According to PBE, scandium arsenate (space group No. 82) has a cell volume V (12 atoms) of 277.6 Å³. At the r²SCAN+rVV10 level, KLi2YP2 (space group P-3m1) shows a cell volume V of 126.3 Å³ and a number of formula units Z of 1.